First-principles data

Ca5 Se4 Te1 (I4/m, tetragonal)
functional: PBEsol
conventional cell volume: 529.0 Å³
number of formula units Z: 2

Pb1 Se2 Sn1 (Cmmm, orthorhombic)
functional: PET-OMAD-S (machine-learned potential)
conventional cell volume: 876.6 Å³
number of formula units Z: 8

C2 Si1 W1 (I$\bar{4}$2d, tetragonal)
functional: MACE-MPA-0 (machine-learned potential)
conventional cell volume (Z = 4): 186.9 Å³
volume per atom: 11.68 Å³

Hf3 Sc1 (P6$_3$/mmc, hexagonal)
functional: r2SCAN
conventional cell volume (Z = 2): 180.3 Å³

Tl2U2O7 (Imma)
functional: PBEsol
conventional cell volume (44 atoms): 760.3 Å³

KSi2P3 (C2/c)
functional: LAK
conventional cell volume (96 atoms): 2189 Å³
volume per atom: 22.80 Å³

Cd3 Hg2 S4 Te1 (Imm2, orthorhombic)
functional: LDA
conventional cell volume: 524.2 Å³
number of atoms in the cell: 20

W2Ti2CuAl3 (P4mm)
functional: r2SCAN
conventional cell volume: 120.8 Å³
number of atoms in the cell: 8

Cu2 Nb3 (I4/mmm, tetragonal)
functional: mBEEF
conventional cell volume: 153.4 Å³
number of atoms in the cell: 10

Co1 Li2 Mn1 O4 (I$\bar{4}$m2, tetragonal)
functional: PET-OMat-S (machine-learned potential)
conventional cell volume: 143.2 Å³
number of atoms in the cell: 16

Lu1 O4 Sb1 (P$\bar{1}$, triclinic)
functional: r2SCAN
conventional cell volume (24 atoms): 291.1 Å³

chalcopyrite CdGeAs2 (I-42d)
functional: AM05
conventional cell volume: 401.9 Å³
number of formula units Z: 4

Zn2Pb3SnS6 (P3m1)
functional: PET-OMAD-S (machine-learned potential)
conventional cell volume: 259.7 Å³
number of formula units Z: 1

In4 P3 Sb1 (P$\bar{4}$3m, cubic)
functional: PET-MAD-S 1.6 (machine-learned potential)
conventional cell volume (8 atoms): 222.7 Å³

Mo1 S5 Se3 W3 (Pm, monoclinic)
functional: GFN1-xTB (tight binding)
remark: doubtful: it relaxed to a cell whose proportions differ from the given one's by over 8%
conventional cell volume: 213.7 Å³
number of formula units Z: 1

TiRu4Al3 (P4/mmm)
functional: PET-OMat-S (machine-learned potential)
conventional cell volume (8 atoms): 110.8 Å³

Li2 Nb1 O6 P1 (R$\bar{3}$, rhombohedral)
functional: r2SCAN
conventional cell volume (hexagonal axes): 266.0 Å³
number of formula units Z: 3

Pt2 S2 Te4 Zr1 (P3m1, trigonal)
functional: r2SCAN+rVV10+SOC
conventional cell volume: 218.1 Å³
number of atoms in the cell: 9

K1 S3 Ta1 (Pnma, orthorhombic)
functional: r2SCAN
conventional cell volume: 556.8 Å³
number of atoms in the cell: 20

Cd1 O3 Zn2 (I$\bar{4}$m2, tetragonal)
functional: PBE
conventional cell volume (Z = 2): 165.6 Å³

Ga1 La1 Li2 Se4 (I$\bar{4}$2m, tetragonal)
functional: PBE
conventional cell volume (Z = 2): 371.8 Å³

C1 Hf2 N3 Zr2 (R3m, rhombohedral)
functional: PBEsol
conventional cell volume (hexagonal axes): 284.1 Å³
number of formula units Z: 3

AgBGeSe4 (I-4)
functional: vdW-DF2
conventional cell volume: 367.0 Å³
number of formula units Z: 2
volume per atom: 26.22 Å³

Ca2 La1 S3 (P$\bar{3}$m1, trigonal)
functional: PET-OMat-S (machine-learned potential)
conventional cell volume (6 atoms): 144.1 Å³